| crystal | space group | case | theory | volume [Å3/atom] |
|---|---|---|---|---|
| GaAl7N8 | Cm | - | r2SCAN meta-GGA | 10.5 |
| Rh2CoAgAl4 | R-3m, rhombohedral | - | r2SCAN meta-GGA | 13.5 |
| K2CdSnS4 | I-42m, tetragonal | +1% biaxial strain in the (110) plane | PET-MAD-S 1.6 (machine-learned potential) | 25.9 |
| IrOF2 | Pca2_1, orthorhombic | - | r2SCAN+rVV10 | 11.2 |
| ZrNi2B2 | Cmc21 | - | r2SCAN meta-GGA | 10.4 |
| RbMnTiSe3 | P2_1/m, monoclinic | - | r2SCAN+rVV10 | 25.1 |
| Pb2ZnSnS4 | R-3m | - | PET-OMAD-S (machine-learned potential) | 22.4 |
| CsInBiH | P3m1, trigonal | -1% biaxial strain in the (0001) plane | BLYP | 37.5 |